{"formula": "Ca4PdPt2Ag", "sg": "R-3m", "xc": "DFT (r2SCAN)", "elastic constant C11 [GPa]": 104, "elastic constant C12 [GPa]": 47.4, "elastic constant C13 [GPa]": 44.0, "elastic constant C33 [GPa]": 108, "elastic constant C44 [GPa]": 26.8, "elastic constant C14 [GPa]": -2.4}
{"formula": "Ba2Bi3", "sg": "P4/mbm", "xc": "r2SCAN+rVV10", "ħω_p (intraband, unscreened) [eV]": 3.23, "lowest unscreened intraband plasma energy over electric-field directions [eV]": 2.63, "lowest bulk plasmon energy [eV]": 10.23, "quasi-static Q_LSPR (−ε1/ε2) at 633 nm": 0.06, "opaque-surface solar absorptance α_sol [%]": 51, "visible light transmittance of a 10 nm film [%]": 38}
{"formula": "LaTaNbCu2", "sg": "I-4m2", "case": "on the lattice of LaTaNbIr2", "xc": "optB88-vdW", "calculated electronic band gap [eV]": 0.00}
{"formula": "Ag2Zn2Ga5", "sg": "P-1", "xc": "DFT (r2SCAN)", "D(EF) [per eV per atom]": 0.26}
{"formula": "Ti2Cu2InGa", "sg": "P-6m2", "xc": "DFT (r2SCAN)", "E_f [eV/atom]": -0.23}
{"formula": "NiTiSiO5", "sg": "P21/c", "xc": "r2SCAN+U", "V/N [Å^3/atom]": 11.5}
{"formula": "InNbO4", "sg": "C2/m", "case": "In on Nb's site", "xc": "r2SCAN with HSE06 band edges", "remark": "further charges may be stable", "luminescence band width at room temperature for capture of an electron by the defect with charge -1 [eV]": 0.66}
{"formula": "Na2CdCoO4", "sg": "I-4", "xc": "r2SCAN+U", "magnetization M [μB per atom]": 0.00}
{"formula": "CsBaCrCl6", "sg": "P312", "xc": "r2SCAN+U+rVV10 shifted to the HSE06 gap", "RI (long-wavelength limit)": 1.65, "high-frequency dielectric constant ε∞": 2.71, "real part of the complex refractive index at 589 nm": 1.68, "optical anisotropy Δn in the long-wavelength limit": 0.021, "birefringence at a wavelength of 589 nm": 0.022, "constringence": 32}
{"formula": "PbRh3O6", "sg": "Cmmm", "xc": "DFT (r2SCAN)", "V/N [Å^3/atom]": 11.7}
{"formula": "MgCu2-type BaPt2", "xc": "DFT (r2SCAN)", "unscreened plasma energy ħω_pl [eV]": 3.4, "⟨v_F²⟩^(1/2) [×10⁶ m/s]": 0.46, "ω_log [meV]": 9.1, "coupling-weighted RMS phonon energy [meV]": 10, "Eliashberg function moment 2∫ω α²F(ω) dω [meV²]": 34, "phonon energy at which the cumulative electron-phonon coupling λ(ω) reaches half its total [meV]": 10}
{"formula": "AuInO2", "sg": "P63/mmc", "xc": "DFT (r2SCAN)", "ρ [g/cm³]": 9.67, "decomposition energy ΔEd (compound minus competing phases) [meV/atom]": 22, "atomisation energy per atom [eV/atom]": 4.02}